Task: estimate the LDA result for trigonal MgSr2Te3 in P-3m1, trigonal (33% unlike-species pairs, P3m1 ordering) (remark: doubtful: it includes the strain energy of another functional's geometry).
Answer: relative energy vs. the P-3m1 ordering with 33% heteroatomic pairs -0.010 meV atom⁻¹